Calculated properties

Formula & Symmetry & Functional & Result \\
\hline
AgZnF4 & P21/c & r2SCAN meta-GGA & electron density of states mass 21 m_e; effective density of conduction states at 300 K 2.4e+21 per cm³; distance to the next conduction band of its spin 0.00 eV; hole mass 6.2 m_e; hole density of states mass 6.6 m_e; effective density of valence states at 300 K 4.2e+20 per cm³ \\
Hf$_3$TiSe$_8$ & R-3m & r2SCAN+rVV10 & electron density of states mass 1.4 m_e; effective density of conduction states at 300 K 4.3e+19 per cm³; distance to the next conduction band 0.00 eV; hole mass 0.30 m_e; hole density of states mass 0.80 m_e; effective density of valence states at 300 K 1.8e+19 per cm³ \\